Computed values

We ran r2SCAN+SOC on the sodium strontium arsenide Na4SrAs2 (R-3m) and found that its cell volume (hexagonal axes) is 533.0 Å³ and its number of atoms in the cell is 21.
We ran GFN1-xTB (tight binding) on W2S3Se (P3m1) and found that its unit cell volume (6 atoms) is 104.6 Å³.
When rock-salt SnTe (Fm-3m) is calculated with PBEsol+SOC, the unit-cell volume is 248.2 Å³ and the number of formula units Z is 4.
We ran r2SCAN+rVV10 on the potassium barium telluride K2BaTe2 (P-3m1) and found that its volume of the conventional unit cell is 214.8 Å³ and its number of atoms in the cell is 5.
We ran r2SCAN+U on ScU3O6(OH)6 (R-3) and found that its cell volume V (hexagonal axes, 66 atoms) is 798.6 Å³.
We ran r²SCAN on the lanthanum bismuth selenide LaBiSe (P4/nmm) and found that its cell volume is 358.1 Å³, its number of formula units Z is 4 and its volume per atom is 29.84 Å³.
When Ta2NbTeI7 (Cm) is calculated with HSE06+D3, the volume of the unit cell (44 atoms) is 1311 Å³ and the volume per atom is 29.79 Å³.
We ran r²SCAN on the copper phosphide CuP2 (P2_1/c) and found that its unit-cell volume is 191.7 Å³ and its number of atoms in the cell is 12.
We ran MACE-MPA-0 (machine-learned potential) on intermetallic SrLa (P4/nmm) and found that its unit cell volume is 177.7 Å³ and its number of formula units Z is 2.
When the iron vanadium selenide FeV2Se4 (Cm) is calculated with r²SCAN, the unit cell volume (Z = 2) is 269.1 Å³.
When RuAg2S2F4 (C2/m) is calculated with rev-vdW-DF2, the unit cell volume is 270.3 Å³, the number of atoms in the cell is 18 and the volume per atom is 15.02 Å³.
When intermetallic HfTiRuFe (P4mm) is calculated with PET-OMat-S (machine-learned potential), the unit cell volume is 60.30 Å³ and the number of formula units Z is 1.
When CrBr2F (Immm) is calculated with r2SCAN+rVV10, the unit cell volume is 171.6 Å³ and the number of formula units Z is 2.
We ran r2SCAN+rVV10 on ScMgAl2 (P42/mmc) and found that its cell volume (Z = 2) is 148.3 Å³.
We ran PBE on Al5C3N (P6_3/mmc) and found that its unit cell volume (18 atoms) is 203.4 Å³.
When LiLuO2 (Pnnm) is calculated with HSE06, the conventional cell volume (8 atoms) is 92.08 Å³ and the volume per atom is 11.51 Å³.
When hcp Y is calculated with PET-OMat-S (machine-learned potential), the conventional cell volume is 65.71 Å³ and the number of atoms in the cell is 2.
We ran HSE06 on Ca4(CN2)N2 (P2/m) and found that its cell volume V (Z = 1) is 143.8 Å³.
We ran r²SCAN on intermetallic Pt5Cu7 (Cmmm) and found that its cell volume V (Z = 2) is 318.8 Å³.
We ran r²SCAN on Mg3Ni9C2P (P-3m1) and found that its unit-cell volume (Z = 1) is 177.2 Å³.
When CuSO4 (Pnma) is calculated with rev-vdW-DF2, the conventional cell volume is 276.2 Å³, the number of atoms in the cell is 24 and the volume per atom is 11.51 Å³.
We ran PBEsol on the tantalum arsenide TaAs2 (C2/m) and found that its volume of the conventional unit cell is 212.4 Å³ and its number of atoms in the cell is 12.
We ran MACE-MPA-0 (machine-learned potential) on the tantalum hafnium carbide Ta3HfC2 (P6_3/mmc) and found that its cell volume V is 171.1 Å³, its number of formula units Z is 2 and its volume per atom is 14.26 Å³.
We ran r²SCAN on ordered Zr0.5Ti0.5N (R-3m) and found that its unit cell volume (hexagonal axes) is 129.9 Å³ and its number of atoms in the cell is 12.
When Ti3B5C (P-62m) is calculated with r²SCAN, the cell volume V (9 atoms) is 74.88 Å³.
We ran r²SCAN on ScMgZn2 (P63/mmc) and found that its volume of the conventional unit cell is 144.4 Å³ and its number of formula units Z is 2.
We ran r²SCAN on intermetallic Ba4RhPd (P2_1/c) and found that its cell volume V (Z = 2) is 514.9 Å³.
We ran PBEsol on intermetallic BaRhPb3 (I4mm) and found that its unit-cell volume (10 atoms) is 283.9 Å³.
When the lanthanum lutetium niobium oxide LaLu5Nb2O14 (C2/m) is calculated with r²SCAN, the volume of the conventional unit cell is 567.9 Å³ and the number of atoms in the cell is 44.
We ran PET-OMat-S (machine-learned potential) on intermetallic AuBe (R-3m) and found that its volume of the conventional unit cell (hexagonal axes) is 82.23 Å³ and its number of atoms in the cell is 6.
We ran PET-OMat-S (machine-learned potential) on the uranium gold phosphide UAuP2 (I4/mmm) and found that its conventional cell volume (16 atoms) is 284.8 Å³.
When HfMoSe2Te2 (P-6m2) is calculated with rev-vdW-DF2, the unit cell volume (6 atoms) is 149.2 Å³ and the volume per atom is 24.87 Å³.